Within r²SCAN, Ni2Al in Pnma, No. 62 is found to have a spectral width of the hyperbolic regime of 0.00 eV and a mean interband ε″ (800–2500 nm) of 44.
Within r²SCAN, a (001) slab of BaSc2(SeO3)4 in P-1, No. 2 (a half-occupied layer of BaSc termination above 2 O, from the bulk band edges) is found to have a surface ionization energy of 5.9 eV.
Within r2SCAN+rVV10, a film of InGaP2(100) [zincblende (110)] on orthorhombic barium titanate (010) is found to have a W_sep of 1.17 J/m², a shortest interatomic distance across the interface of 2.21 Å and an interfacial dipole energy of 1.62 eV.
Within rev-vdW-DF2, MgZrN2 in I41/amd, No. 141 is found to have a total magnetic moment per atom of 0.0 Bohr magnetons per atom.
Within r2SCAN + SOC, In2Te2S in C2/m, No. 12 is found to have an intrinsic Seebeck coefficient at 900 K with DOS scattering of -568 μV/K.
Within r²SCAN, BaSc3(BO3)4 in R32, No. 155 is found to have a G-modulus of 49.2 GPa, an E-modulus of 132 GPa, a transverse contraction ratio of 0.34, a density ρ of 3.62 g cm⁻³, a B of 123 GPa and a universal anisotropy index A^U of 1.4.
GeH4 (germane) in P212121, No. 19 was studied in HSE06+D3, where its calculated E_gap equals 7.1 eV.
Within r²SCAN, LiCo3Ni4H2 in P-3m1, No. 164 is found to have a bulk modulus K of 173 GPa.
Within r²SCAN, La2YPd2AgIn3 in Amm2, No. 38 is found to have an elastic constant C11 of 92.2 GPa, an elastic constant C12 of 69.6 GPa, an elastic constant C13 of 76.4 GPa, an elastic constant C22 of 117 GPa, an elastic constant C23 of 49.8 GPa and an elastic constant C33 of 109 GPa.
Mg8Ag in I4/mmm was studied in r²SCAN, where its elastic constant C11 equals 60.2 GPa, its elastic constant C12 equals 27.7 GPa, its elastic constant C13 equals 44.1 GPa, its elastic constant C33 equals 39.3 GPa, its elastic constant C44 equals 36.3 GPa and its elastic constant C66 equals 29.7 GPa.
Within r²SCAN, AuZnAl in F-43m, No. 216 is found to have an Au 5d orbital occupancy per atom of 9.6, a band center ε_5d − E_F of occupied Au states of -5.74 eV, a Zn 3d orbital occupancy per atom of 10, a band center ε_3d − E_F of occupied Zn states of -7.48 eV, an Al 3p orbital occupancy per atom of 2.6 and a band center ε_3p − E_F of occupied Al states of -3.45 eV.
La5Ag2Zn in I4/mcm, No. 140 was studied in r²SCAN, where its Ag–Ag nearest-neighbor distance equals 3.11 Å, its shortest La–Zn bond length equals 3.15 Å and its shortest La–Ag bond length equals 3.19 Å.
Ni2Cu2Al in I4/mmm, No. 139 (+2% equibiaxial strain in (001), other strain components zero) was studied in GGA-PBEsol, where its frequency of the lowest Γ-point optical mode (negative values denote imaginary frequencies) equals 154.6 cm-1.
Within r2SCAN+rVV10, MnP-type zirconium monotelluride in Pnma, No. 62 is found to have a density ρ of 7.42 g cm⁻³, an energy relative to competing phases of 32 meV atom⁻¹, a cohesive energy of the solid of 5.28 eV per atom and a density of states at the Fermi level of 0.37 per eV per atom.
BaH4O2Br2 in C2/c, No. 15 was studied in LDA, where its V/N equals 14 A^3/atom.
Within r2SCAN+rVV10, C22H36MnN6O12 in P-1, No. 2 is found to have an elastic constant C44 of 8.8 GPa, an elastic constant C55 of 5.9 GPa, an elastic constant C66 of 4.6 GPa, an elastic constant C14 of 0.0 GPa, an elastic constant C15 of -0.7 GPa and an elastic constant C16 of -0.2 GPa.